Pd3Si0.5P0.5 (#62), random solid solution / r²SCAN / average palladium–silicon nearest-neighbour (NN) separation 2.44 Å / average palladium–phosphorus nearest-neighbour (NN) separation 2.42 Å
CuAlS1.5Se0.5 (#122), random solid solution / r²SCAN / average copper–sulfur nearest-neighbour (NN) separation 2.31 Å / average copper–selenium nearest-neighbour (NN) separation 2.43 Å / average aluminum–sulfur nearest-neighbour (NN) separation 2.27 Å / average aluminum–selenium nearest-neighbour (NN) separation 2.38 Å
Cu2ZnSi0.375Ge0.625S4 (Pmn21), random alloy / r²SCAN / average silicon–sulfur nearest-neighbour (NN) separation 2.15 Å / average germanium–sulfur nearest-neighbour (NN) separation 2.25 Å
BaFe0.5Ir1.5P2 (#139), random solid solution / r²SCAN / average iron–phosphorus nearest-neighbour (NN) separation 2.24 Å / average iridium–phosphorus nearest-neighbour (NN) separation 2.34 Å